[r2SCAN+U] NiRuF5 in C2/c: E_hull = 172 meV per atom, density = 4.41 g/cm³
[r2SCAN+U] BaFeF4 in Cmc21: E_hull = 0.0 meV per atom, density = 4.88 g/cm³; vs observed: density = 4.74 g/cm³
[r2SCAN+rVV10] CuYPbTe3 in Cmcm: E_hull = 22 meV per atom, atomisation energy per atom = 4.04 eV per atom, density = 7.15 g/cm³, ΔEf with SOC = -0.819 eV per atom
[r2SCAN] Ga2Ca2GeO7 in P21: E_hull = 23 meV per atom, atomisation energy per atom = 5.29 eV per atom, density = 4.16 g/cm³
[r2SCAN] cesium triborate (CsB3O5) in P212121: E_hull = 0.0 meV per atom, atomisation energy per atom = 6.31 eV per atom, density = 3.31 g/cm³; vs observed: density = 3.357 g/cm³ (single crystal, calculated from X-ray cell)
[r2SCAN+rVV10] Na2Si2Se5 in Cmcm: E_hull = 0.0 meV per atom, atomisation energy per atom = 3.67 eV per atom, density = 3.49 g/cm³; vs observed: Na2Si2Se5 (phase not stated): density = 3.47 g/cm³ (orthorhombic, experimental density)
[r2SCAN+rVV10] WMo3Te6Se2 in P3m1: E_hull = 44 meV per atom, atomisation energy per atom = 4.24 eV per atom, density = 7.94 g/cm³, ΔEf with SOC = -0.327 eV per atom
[r2SCAN] IrFrF6 in C2/m: E_hull = 0.0 meV per atom, density = 5.62 g/cm³, ΔEf with SOC = -2.159 eV per atom
[r2SCAN] NaKRbH3 in P21/m: E_hull = 22 meV per atom, atomisation energy per atom = 1.87 eV per atom, density = 1.99 g/cm³
[r2SCAN] HfLa2CaO6 in R3: E_hull = 27 meV per atom, atomisation energy per atom = 6.99 eV per atom, density = 6.63 g/cm³, ΔEf with SOC = -3.657 eV per atom
[r2SCAN+U] VOF2 in Cc: E_hull = 30 meV per atom, density = 3.46 g/cm³; vs observed: VOF2 (phase not stated): density = 3.396 g/cm³ (293 K, pycnometry)
[r2SCAN] SnTiZr2O8 in P2: E_hull = 52 meV per atom, atomisation energy per atom = 6.62 eV per atom, density = 5.60 g/cm³, ΔEf with SOC = -3.116 eV per atom
[r2SCAN] AmHP4O12 in P-1: E_hull = 0.0 meV per atom, atomisation energy per atom = 5.31 eV per atom, density = 3.97 g/cm³, ΔEf with SOC = -2.411 eV per atom
[r2SCAN+rVV10] Cs6HCl2F3 in C2/m: E_hull = 39 meV per atom, atomisation energy per atom = 3.27 eV per atom, density = 4.03 g/cm³
[r2SCAN] AgVF6 in P42/mcm: E_hull = 7 meV per atom, atomisation energy per atom = 4.15 eV per atom, density = 4.32 g/cm³
[r2SCAN] LaOHSe in P21/m: E_hull = 0.0 meV per atom, atomisation energy per atom = 5.13 eV per atom, density = 4.93 g/cm³